Simulation summary

Q: What does r2SCAN + spin-orbit coupling give for p-type transport in Bi$_{2}$Mo$_{3}$O$_{12}$ (dibismuth trimolybdenum dodecaoxide) (space group P2$_{1}$/c)?
A: The thermoelectric power (TEP) at 600 K with doping of 1e+18 per cubic centimetre is 697 uV/K, the thermoelectric power (TEP) at 600 K with doping of 1e+19 per cubic centimetre is 499 uV/K, the thermoelectric power (TEP) at 600 K with doping of 1e+20 per cubic centimetre is 302 uV/K and the thermoelectric power (TEP) at 600 K with doping of 1e+21 per cubic centimetre is 119 uV/K.

Task: estimate the HSE06 + spin-orbit coupling result for p-type transport in ZnInF$_{3}$ (space group Cmcm).
Answer: thermoelectric power (TEP) at 600 K with doping of 1e+18 per cubic centimetre 523 uV/K, thermoelectric power (TEP) at 600 K with doping of 1e+19 per cubic centimetre 471 uV/K, thermoelectric power (TEP) at 600 K with doping of 1e+20 per cubic centimetre 274 uV/K and thermoelectric power (TEP) at 600 K with doping of 1e+21 per cubic centimetre 65 uV/K

Task: estimate the r2SCAN + spin-orbit coupling result for electrons in ScInO3 (space group Pnma).
Answer: thermoelectric power (TEP) at 600 K with doping of 1e+18 per cubic centimetre -479 uV/K, thermoelectric power (TEP) at 600 K with doping of 1e+19 per cubic centimetre -284 uV/K and thermoelectric power (TEP) at 600 K with doping of 1e+20 per cubic centimetre -114 uV/K

Q: What does r2SCAN + spin-orbit coupling give for electrons in the conduction band of Ba$_{2}$BiInSe$_{5}$ (space group Cmc2$_{1}$)?
A: The thermoelectric power (TEP) at 600 K with doping of 1e+18 per cubic centimetre is -566 uV/K, the thermoelectric power (TEP) at 600 K with doping of 1e+19 per cubic centimetre is -370 uV/K, the thermoelectric power (TEP) at 600 K with doping of 1e+20 per cubic centimetre is -190 uV/K and the thermoelectric power (TEP) at 600 K with doping of 1e+21 per cubic centimetre is -45 uV/K.